Crystal, Symmetry, Case, experimental value, Method, Result
cubic CaMgCo₂H₆, Fm3̄m, element: H, -, "PET-OMat, harmonic (on a structure that the potential relaxed and DFT didn't)", "upper-to-lower edge frequency ratio of the lowest phonon band gap (machine-learning potential, 1 if no gap) 1.77; EZP (ML potential) 119.8 meV atom⁻¹; S_vib (298 K, MLIP) 132 J/(mol K); constant-volume heat capacity CV at 298 K (MLIP, harmonic approximation) 135 J/(mol K); average vibrational frequency of H from a machine-learning potential 944 cm^-1; rms displacement of H along one axis at 298 K from a machine-learned potential 0.155 Å"
orthorhombic SrCa₂Hg, Cmcm, -, -, "a learned potential, harmonic, on a structure that the potential relaxed and DFT didn't", "upper-to-lower edge frequency ratio of the lowest phonon band gap (machine-learning potential, 1 if no gap) 1; EZP (ML potential) 17.8 meV atom⁻¹; S_vib (298 K, MLIP) 192.0 J/(mol K)"
orthorhombic KMnVO₄, Pca2₁, -, -, "a learned potential, harmonic, on a structure that the potential relaxed and DFT didn't", "upper-to-lower edge frequency ratio of the lowest phonon band gap (machine-learning potential, 1 if no gap) 1.04; EZP (ML potential) 63.1 meV atom⁻¹; S_vib (298 K, MLIP) 175.0 J/(mol K)"
triclinic TiPO₃F₃, P1̄, -, -, "a learned potential, harmonic, on a structure that the potential relaxed and DFT didn't", "upper-to-lower edge frequency ratio of the lowest phonon band gap (machine-learning potential, 1 if no gap) 1.01; EZP (ML potential) 84.0 meV atom⁻¹; S_vib (298 K, MLIP) 151.2 J/(mol K)"
orthorhombic BiGaO₃, Pmc2₁, -, -, "a learned potential, harmonic, on a structure that the potential relaxed and DFT didn't", "upper-to-lower edge frequency ratio of the lowest phonon band gap (machine-learning potential, 1 if no gap) 1; EZP (ML potential) 60.6 meV atom⁻¹; S_vib (298 K, MLIP) 114.0 J/(mol K)"
CsKTa2S6, P1, element: K, -, "a learned potential, harmonic, on a structure that the potential relaxed and DFT didn't", "upper-to-lower edge frequency ratio of the lowest phonon band gap (machine-learning potential, 1 if no gap) 1.04; EZP (ML potential) 34.1 meV atom⁻¹; S_vib (298 K, MLIP) 363 J/(mol K); average vibrational frequency of K from a machine-learning potential 68 cm^-1; rms displacement of K along one axis at 298 K from a machine-learned potential 0.227 Å"
hexagonal K₂Ba₂SbAs, P6̄m2, element: Ba, -, "PET-OMAD, harmonic (on a structure that the potential relaxed and DFT didn't)", "upper-to-lower edge frequency ratio of the lowest phonon band gap (machine-learning potential, 1 if no gap) 1; EZP (ML potential) 16.3 meV atom⁻¹; S_vib (298 K, MLIP) 292.8 J/(mol K); constant-volume heat capacity CV at 298 K (MLIP, harmonic approximation) 147.0 J/(mol K); average vibrational frequency of Ba from a machine-learning potential 82 cm^-1; rms displacement of Ba along one axis at 298 K from a machine-learned potential 0.134 Å"
orthorhombic NaBaRh, Cmcm, -, -, "PET-OMat, harmonic (on a structure that the potential relaxed and DFT didn't)", "upper-to-lower edge frequency ratio of the lowest phonon band gap (machine-learning potential, 1 if no gap) 1; EZP (ML potential) 17.3 meV atom⁻¹; S_vib (298 K, MLIP) 144.6 J/(mol K); constant-volume heat capacity CV at 298 K (MLIP, harmonic approximation) 73.2 J/(mol K)"
Zr6OsPb2, P-62m, element: Os, -, "a learned potential, harmonic, on a structure that the potential relaxed and DFT didn't", "upper-to-lower edge frequency ratio of the lowest phonon band gap (machine-learning potential, 1 if no gap) 1.04; EZP (ML potential) 23.8 meV atom⁻¹; S_vib (298 K, MLIP) 359.1 J/(mol K); average vibrational frequency of Os from a machine-learning potential 91 cm^-1; rms displacement of Os along one axis at 298 K from a machine-learned potential 0.105 Å"
rhombohedral LiBaCa₃C₆N₃, R3m, -, -, "PET-MAD, harmonic (on a structure that the potential relaxed and DFT didn't)", "upper-to-lower edge frequency ratio of the lowest phonon band gap (machine-learning potential, 1 if no gap) 1.44; EZP (ML potential) 88.1 meV atom⁻¹; S_vib (298 K, MLIP) 277 J/(mol K); constant-volume heat capacity CV at 298 K (MLIP, harmonic approximation) 251 J/(mol K)"
monoclinic BiBeCl₅, C2/c, -, -, "PET-MAD, harmonic, on a structure that the potential relaxed and DFT didn't", "upper-to-lower edge frequency ratio of the lowest phonon band gap (machine-learning potential, 1 if no gap) 1.03; EZP (ML potential) 37.6 meV atom⁻¹; S_vib (298 K, MLIP) 247.8 J/(mol K)"
orthorhombic Ba₃Al₂As₄, Pnma, -, -, "a learned potential, harmonic, on a structure that the potential relaxed and DFT didn't", "upper-to-lower edge frequency ratio of the lowest phonon band gap (machine-learning potential, 1 if no gap) 1.23; EZP (ML potential) 28.3 meV atom⁻¹; S_vib (298 K, MLIP) 342.0 J/(mol K)"
NiAs-type titanium arsenide (TiAs), -, -, -, "PET-MAD, harmonic (on a structure that the potential relaxed and DFT didn't)", "upper-to-lower edge frequency ratio of the lowest phonon band gap (machine-learning potential, 1 if no gap) 1; EZP (ML potential) 35.5 meV atom⁻¹; S_vib (298 K, MLIP) 58.4 J/(mol K); constant-volume heat capacity CV at 298 K (MLIP, harmonic approximation) 46.2 J/(mol K)"
monoclinic CuTa₃S₆, C2/m, -, -, "PET-MAD, harmonic (on a structure that the potential relaxed and DFT didn't)", "upper-to-lower edge frequency ratio of the lowest phonon band gap (machine-learning potential, 1 if no gap) 1.36; EZP (ML potential) 41.7 meV atom⁻¹; S_vib (298 K, MLIP) 294 J/(mol K); constant-volume heat capacity CV at 298 K (MLIP, harmonic approximation) 222 J/(mol K)"
Sr2Ca, Pnma, element: Sr, -, "a learned potential, harmonic, on a structure that the potential relaxed and DFT didn't", "upper-to-lower edge frequency ratio of the lowest phonon band gap (machine-learning potential, 1 if no gap) 1; EZP (ML potential) 15.7 meV atom⁻¹; S_vib (298 K, MLIP) 147.6 J/(mol K); average vibrational frequency of Sr from a machine-learning potential 75 cm^-1; rms displacement of Sr along one axis at 298 K from a machine-learned potential 0.160 Å"
orthorhombic KNaSO₄, Cmcm, -, -, "a learned potential, harmonic, on a structure that the potential relaxed and DFT didn't", "upper-to-lower edge frequency ratio of the lowest phonon band gap (machine-learning potential, 1 if no gap) 1.51; EZP (ML potential) 79.8 meV atom⁻¹; S_vib (298 K, MLIP) 158.9 J/(mol K)"
tetragonal La₂Ge₂Br, I4₁/amd, -, -, "PET-MAD, harmonic (on a structure that the potential relaxed and DFT didn't)", "upper-to-lower edge frequency ratio of the lowest phonon band gap (machine-learning potential, 1 if no gap) 1; EZP (ML potential) 20.9 meV atom⁻¹; S_vib (298 K, MLIP) 210.5 J/(mol K); constant-volume heat capacity CV at 298 K (MLIP, harmonic approximation) 121.5 J/(mol K)"
trigonal Ba₃Bi₂, P3̄m1, element: Ba, -, "PET-MAD, harmonic (on a structure that the potential relaxed and DFT didn't)", "upper-to-lower edge frequency ratio of the lowest phonon band gap (machine-learning potential, 1 if no gap) 1; EZP (ML potential) 13.1 meV atom⁻¹; S_vib (298 K, MLIP) 268.5 J/(mol K); constant-volume heat capacity CV at 298 K (MLIP, harmonic approximation) 123.5 J/(mol K); average vibrational frequency of Ba from a machine-learning potential 74 cm^-1; rms displacement of Ba along one axis at 298 K from a machine-learned potential 0.129 Å"
LaIrZnH2, P63/mmc, element: H, -, "PET-MAD, harmonic (on a structure that the potential relaxed and DFT didn't)", "upper-to-lower edge frequency ratio of the lowest phonon band gap (machine-learning potential, 1 if no gap) 1.28; EZP (ML potential) 89.9 meV atom⁻¹; S_vib (298 K, MLIP) 140.0 J/(mol K); constant-volume heat capacity CV at 298 K (MLIP, harmonic approximation) 87.5 J/(mol K); average vibrational frequency of H from a machine-learning potential 1044 cm^-1; rms displacement of H along one axis at 298 K from a machine-learned potential 0.175 Å"
cubic BaGaH₅, F4̄3m, -, -, "a learned potential, harmonic, on a structure that the potential relaxed and DFT didn't", "upper-to-lower edge frequency ratio of the lowest phonon band gap (machine-learning potential, 1 if no gap) 1.26; EZP (ML potential) 137.1 meV atom⁻¹; S_vib (298 K, MLIP) 109.2 J/(mol K)"
LiCaC2N, P1, -, -, "PET-MAD, harmonic (on a structure that the potential relaxed and DFT didn't)", "upper-to-lower edge frequency ratio of the lowest phonon band gap (machine-learning potential, 1 if no gap) 1.03; EZP (ML potential) 90.2 meV atom⁻¹; S_vib (298 K, MLIP) 90.5 J/(mol K); constant-volume heat capacity CV at 298 K (MLIP, harmonic approximation) 88.0 J/(mol K)"
orthorhombic C2S (Ca₂SiO₄), Pna2₁, -, "Ca2SiO4 (phase not stated): standard entropy 127.7 J/(mol K) (single crystal, 298 K)", "a learned potential, harmonic, on a structure that the potential relaxed and DFT didn't", "upper-to-lower edge frequency ratio of the lowest phonon band gap (machine-learning potential, 1 if no gap) 1.08; EZP (ML potential) 77.3 meV atom⁻¹; S_vib (298 K, MLIP) 125.3 J/(mol K)"
UAlSi, P6/mmm, -, -, "PET-OMat, harmonic, on a structure that the potential relaxed and DFT didn't", "upper-to-lower edge frequency ratio of the lowest phonon band gap (machine-learning potential, 1 if no gap) 1.2; EZP (ML potential) 38.2 meV atom⁻¹; S_vib (298 K, MLIP) 93.3 J/(mol K)"
Na2Mg5Cu4, I4/mmm, element: Na, -, "a learned potential, harmonic, on a structure that the potential relaxed and DFT didn't", "upper-to-lower edge frequency ratio of the lowest phonon band gap (machine-learning potential, 1 if no gap) 1; EZP (ML potential) 29.0 meV atom⁻¹; S_vib (298 K, MLIP) 395 J/(mol K); average vibrational frequency of Na from a machine-learning potential 118 cm^-1"